Computed values

According to PBEsol, NiSi₂-contacted silicon with the Co-first A-type interface at a doping level of 3×10²⁰/cm³ has a work of separation of 2.50 J/m² and a Fermi level's depth in the slab's own bands of 0.00 eV.